Simulation summary

orthorhombic SnSi3CGe3 (Amm2), substitutional indium on the silicon site (4-fold site), 1 in 12 by HSE (remark: doubtful: it includes the strain energy of another functional's geometry) => ΔE_sub -1.15 eV
orthorhombic Mg2BiVO6 (Cmcm), substitutional sulfur on the oxygen site (4-fold site), 1 in 24 by BEEF-vdW (remark: doubtful: it includes the strain energy of another functional's geometry) => ΔE_sub 3.11 eV
A15 Cr3Ir, substitutional titanium on the iridium site, 1 in 8 by GGA-PBEsol => ΔE_sub 0.34 eV
Cu2CdGeSe2Te2 (Fmm2), Br substituting for Te, 1 in 8 by r²SCAN => ΔE_sub -0.04 eV
Cu2Sb-type manganese aluminum germanide (P4/nmm), substitutional silicon on the manganese site, 1 in 8 by SevenNet-l3i5 (machine-learned potential) => ΔE_sub 0.98 eV
cubic Sr2TiRuO6 (Fm-3m), substitutional aluminum on the ruthenium site, 1 in 4 by r²SCAN => ΔE_sub -5.31 eV
orthorhombic Ca2NbNi3As4 (C222), substitutional phosphorus on the arsenic site (site 3 of 3), 1 in 12 by TM (remark: doubtful: it includes the strain energy of another functional's geometry) => ΔE_sub -0.34 eV
tetragonal In3PAsSb (P-4m2), substitutional germanium on the indium site (next to 2 As and 2 P), 1 in 12 by r²SCAN (remark: doubtful) => ΔE_sub 1.34 eV
orthorhombic CaLaCuSe2Te (Cmcm), substitutional magnesium on the copper site, 1 in 6 by PET-OMAD-S (machine-learned potential) => ΔE_sub -0.57 eV
Ba3SrNb2O9 (P-3m1), Mg substituting for Nb, 1 in 4 by SevenNet-l3i5 (machine-learned potential) => ΔE_sub 7.20 eV
monoclinic In5AlAs6 (C2), substitutional gallium on the aluminum site, 1 in 4 by HSE => ΔE_sub 0.36 eV
tetragonal Cs2MoOBr5 (I4mm), substitutional sulfur on the oxygen site, 1 in 4 by LDA (remark: doubtful: it includes the strain energy of another functional's geometry) => ΔE_sub 2.20 eV
θ-TaN (P-6m2), Ti substituting for Ta, 1 in 18 by PET-MAD-S 1.6 (machine-learned potential) => ΔE_sub -1.64 eV
orthorhombic Ni3Al2 (Fdd2), substitutional palladium on the nickel site (site 1 of 2), 1 in 18 by r²SCAN => ΔE_sub -0.24 eV
Rh5Pt7 (C2/m), Pd substituting for Pt (next to 6 Pt and 6 Rh), 1 in 21 by GGA-PBEsol => ΔE_sub 0.12 eV
tetragonal NbPd12Sn3 (P4/mmm), substitutional antimony on the tin site (site 2 of 2), 1 in 6 by OFR2 (remark: doubtful: it includes the strain energy of another functional's geometry) => ΔE_sub 0.67 eV
tetragonal tin disulfide (I41/amd), substitutional ruthenium on the tin site, 1 in 8 by HSE (remark: doubtful: the cell isn't fully relaxed) => ΔE_sub 0.53 eV
tetragonal ordered Mg0.5Zn0.5S (P-4m2), substitutional copper on the magnesium site, 1 in 8 by HSE (remark: doubtful: it includes the strain energy of another functional's geometry) => ΔE_sub 3.32 eV
orthorhombic Pd2B (Pnnm), substitutional bismuth on the palladium site, 1 in 16 by PET-OMat-S (machine-learned potential) => ΔE_sub 2.73 eV
tetragonal Ca2Zn4AlGe3 (P-4m2), substitutional cadmium on the zinc site (site 3 of 3), 1 in 16 by HSE => ΔE_sub 0.49 eV
rhombohedral Ca3Au4 (R-3), substitutional gallium on the gold site (site 1 of 3), 1 in 16 by GAM (remark: doubtful: it includes the strain energy of another functional's geometry) => ΔE_sub 0.72 eV
Sc2S3 (Fddd), Ga substituting for Sc (site 2 of 2), 1 in 16 by HSE => ΔE_sub 4.54 eV
tetragonal Ca2Ni3AlSi4 (P-4m2), substitutional thallium on the aluminum site, 1 in 4 by r²SCAN => ΔE_sub 1.87 eV
tetragonal Ta2Co (I4/mcm), substitutional hafnium on the tantalum site, 1 in 16 by GGA-PBEsol => ΔE_sub 0.11 eV
hexagonal Zr4AlN3 (P63/mmc), substitutional oxygen on the nitrogen site (site 1 of 2), 1 in 18 by HSE => ΔE_sub -1.24 eV
Ti3S (Cmcm), Cl substituting for S, 1 in 6 by r²SCAN => ΔE_sub 2.40 eV
trigonal Mg6RhIn2 (P31m), substitutional cadmium on the indium site, 1 in 12 by r²SCAN => ΔE_sub 0.21 eV
orthorhombic Sr2PtCu3Ge4 (C222), substitutional bismuth on the germanium site (site 3 of 3), 1 in 12 by GGA-PBEsol (remark: doubtful) => ΔE_sub 0.37 eV
rhombohedral CaGe2P2 (R-3m), substitutional tin on the germanium site, 1 in 14 by rVV10 => ΔE_sub -0.13 eV
orthorhombic InGa5P3As3 (Pmm2), substitutional silicon on the arsenic site (site 1 of 2), 1 in 6 by PBEsol+D3(BJ) (remark: doubtful: it includes the strain energy of another functional's geometry) => ΔE_sub 1.41 eV
orthorhombic tantalum pentoxide (Cmmm), substitutional indium on the tantalum site, 1 in 12 by WC (remark: doubtful: it includes the strain energy of another functional's geometry) => ΔE_sub 8.58 eV
triclinic Pb4Sn3S2Te5 (P1), substitutional aluminum on the tin site (next to 3 S and 3 Te), 1 in 6 by r²SCAN => ΔE_sub -0.28 eV